Computed values

PBEsol predicts that GaAl3BP5 (R3m) has an E_form of -0.34 eV per atom.
r2SCAN predicts that Ta2Co5AlB2 (P4/mbm) has an E_form of -0.45 eV per atom.
r²SCAN+rVV10 gives CaAg2GeSe4 (I222) an E_form of -0.71 eV per atom.
r2SCAN gives LiSc(BH4)4 (Ccc2) an E_form of -0.29 eV per atom.
r²SCAN+U gives CsBe2MoF8 (R-3) an E_form of -3.23 eV per atom.
HSE06 gives PdCuZn4 (C2/m) an E_form of -0.30 eV per atom.
r2SCAN predicts that Ba4Mg(CN2)4F2 (P2_1/c) has an E_form of -1.44 eV per atom.
MACE-MPA-0 (machine-learned potential) gives Ir2ZnGa (P4/mmm) an E_form of -0.33 eV per atom.